DFT results

Q: What does r²SCAN+SOC give for p-type carriers in Cu2Al2Te3S (space group C2)?
A: The Seebeck coefficient at 300 K and a carrier concentration of 1e+18 cm⁻³ is 420 μV/K, the Seebeck coefficient at 300 K and a carrier concentration of 1e+19 cm⁻³ is 232 μV/K, the Seebeck coefficient at 300 K and a carrier concentration of 1e+20 cm⁻³ is 100 μV/K and the Seebeck coefficient at 300 K and a carrier concentration of 1e+21 cm⁻³ is 61 μV/K.

Q: What does HSE06+SOC give for n-type conduction in Sr3Lu4O9 (space group R3)?
A: The Seebeck coefficient at 300 K and a carrier concentration of 1e+18 cm⁻³ is -381 μV/K, the Seebeck coefficient at 300 K and a carrier concentration of 1e+19 cm⁻³ is -192 μV/K and the Seebeck coefficient at 300 K and a carrier concentration of 1e+20 cm⁻³ is -58 μV/K.

Q: What does HSE06+SOC give for p-type carriers in Li3Ba2NbN4 (space group C2/c)?
A: The Seebeck coefficient at 300 K and a carrier concentration of 1e+18 cm⁻³ is 723 μV/K, the Seebeck coefficient at 300 K and a carrier concentration of 1e+19 cm⁻³ is 525 μV/K, the Seebeck coefficient at 300 K and a carrier concentration of 1e+20 cm⁻³ is 328 μV/K and the Seebeck coefficient at 300 K and a carrier concentration of 1e+21 cm⁻³ is 145 μV/K.

Q: What does r²SCAN+SOC give for p-type carriers in Pt5GaP (space group P4/mmm) (remark: The undoped crystal's own electrons and holes change the coefficient by 10 μV/K or more up to 10²⁰ per cm³ at 300 K, up to 10²¹ at 600 K and up to 10²¹ at 900 K, and the second set's often at heavier doping and lower temperature too. Those values, of which some even have their sign reversed, hang on the overlap, and on giving electrons and holes the same relaxation time. r2SCAN can close a real gap. HSE06 gives these bands no gap)?
A: The Seebeck coefficient at 300 K and a carrier concentration of 1e+18 cm⁻³ is 0 μV/K, the Seebeck coefficient at 300 K and a carrier concentration of 1e+19 cm⁻³ is 1 μV/K, the Seebeck coefficient at 300 K and a carrier concentration of 1e+20 cm⁻³ is 1 μV/K and the Seebeck coefficient at 300 K and a carrier concentration of 1e+21 cm⁻³ is 5 μV/K.